crystal, symmetry, method, result
BaHgPaCl6, P-31c, r2SCAN+rVV10, volume of the conventional unit cell (18 atoms) 670.5 Å³
In2PbTe4, #166, HSE06+D3, "volume of the conventional unit cell (hexagonal axes, Z = 3) 738.6 Å³; volume per atom 35.17 Å³"
V2Zr2CN3, #6, PET-MAD-S 1.6 (machine-learned potential), cell volume V 84.76 Å³; number of formula units Z 1
Ga3AlAs4, #8, GFN1-xTB (tight binding), unit cell volume 374.7 Å³; number of formula units Z 2
sodium orthotantalate, #31, DFT (r2SCAN), unit-cell volume 249.9 Å³; number of formula units Z 2
K10N3I, #187, PET-OMAD-S (machine-learned potential), conventional cell volume (Z = 1) 503.9 Å³
half-Heusler NiHoSb, -, MACE-MPA-0 (machine-learned potential), cell volume V (Z = 4) 256.1 Å³; volume per atom 21.34 Å³
Cu6Ni, #166, DFT-PBEsol, "cell volume V (hexagonal axes, 21 atoms) 235.9 Å³"
Hf2ZrAlC4, Pmmm, vdW-DF-C09, conventional cell volume 96.00 Å³; number of formula units Z 1; volume per atom 12.00 Å³
PtTe2O6F2, #147, rev-vdW-DF2, cell volume 158.2 Å³; number of atoms in the cell 11
CuHg2GaTeS3, Cm, DFT (r2SCAN), unit cell volume 387.4 Å³; number of formula units Z 2
Sn4PbSe5, #166, PET-MAD-S 1.6 (machine-learned potential), unit cell volume (hexagonal axes) 836.4 Å³; number of formula units Z 3
Ba2AgCu, R3m, DFT-PBEsol, "conventional cell volume (hexagonal axes, 12 atoms) 438.2 Å³"
Ti3Bi2Lu2O12, #14, r2SCAN+U, unit cell volume 462.5 Å³; number of atoms in the cell 38
Cu6GaGe, P-6m2, DFT (r2SCAN), unit-cell volume 98.08 Å³; number of atoms in the cell 8; volume per atom 12.26 Å³
Mg6RhIn2, P-62m, MS1, unit cell volume (9 atoms) 186.5 Å³; volume per atom 20.72 Å³
LiAgAl2S4, Pc, DFT-PBE, volume of the conventional unit cell 335.7 Å³; number of atoms in the cell 16
LaScNb2O8, I-4, SevenNet-0+D3(BJ) (machine-learned potential), unit-cell volume 303.1 Å³; number of atoms in the cell 24; volume per atom 12.63 Å³
Nb2S5, Pmmn, DFT-PBEsol, unit cell volume 377.4 Å³; number of atoms in the cell 14; volume per atom 26.96 Å³
Zr3CoNi2Al3, P-62m, DFT (r2SCAN), unit cell volume (9 atoms) 141.9 Å³
Ti2Mg3O7, #36, DFT (r2SCAN), unit cell volume (48 atoms) 483.4 Å³
Al4Ga2Sb3As3, #25, DFT-PBEsol, volume of the unit cell (Z = 1) 309.8 Å³
TaCo2B4, Immm, BEEF-vdW, volume of the conventional unit cell (14 atoms) 119.2 Å³
PtNiNa4P4, #12, DFT (r2SCAN), unit cell volume 403.0 Å³; number of atoms in the cell 20